- LiNpO$_{4}$ (No. 166): r²SCAN volume of the unit cell (hexagonal axes, 18 atoms) 211.7 Å³, volume per atom 11.76 Å³